formula & system & functional & remark & result \\
\hline
glassy hafnium-oxygen (33.3 at.% Hf and 66.7 at.% O) & Re$_\text{Hf}$ defect & HSE06 & this method failed its lab check; a learned potential made the glass & standard deviation over sites of the transition level above valence band (+3/+2) 0.09 eV; standard deviation over sites of the transition level above valence band (+2/+1) 0.27 eV; standard deviation over sites of the transition level above valence band (+1/0) 0.22 eV; standard deviation over sites of the transition level above valence band (0/-1) 0.43 eV \\
amorphous GeO2 & In on Ge's site & HSE06 & this method failed its lab check; a learned potential made the glass; only 2 of 6 sites gave a value & standard deviation over sites of the transition level above valence band (-1/-2) 0.09 eV \\